r²SCAN+rVV10 predicts that YRhGaSb3 in P-3m1 has a net moment of 0.00 μB/formula unit.

r2SCAN predicts that La8Co2C in C2/m has a total magnetic moment of 0.65 μB/formula unit.

r2SCAN gives CsPt4P2 in Cmmm a net moment per formula unit of 0.00 μB.

r2SCAN gives La2Au in P-62m a total magnetic moment per formula unit of 0.00 μB.

r²SCAN+U gives Na3Cr3SnO8 in R-3m a net magnetic moment of 0.00 μB/formula unit.

PBEsol predicts that Y2Zn17 in R-3m has a total magnetic moment of 0.00 μB/formula unit.

PBE gives juangodoyite (Na2CuC2O6) in P21/c a net magnetic moment of 1.00 μB/formula unit.

r2SCAN gives NaLi2S in P-3m1 a magnetic moment of 0.00 μB per formula unit.

r2SCAN gives Pt7Zn in Fm-3m a total spin moment of 0.00 μB per formula unit.

HSE06 gives Cs4AsH in C2/c a total spin moment of 0.00 μB per formula unit.

r2SCAN gives MnFe3Te4 in P-43m (remark: not the ground state) a total spin moment of 14.55 μB/formula unit.

r2SCAN gives Lu2ScHf6 in C2/m a net magnetic moment of 0.00 μB per formula unit.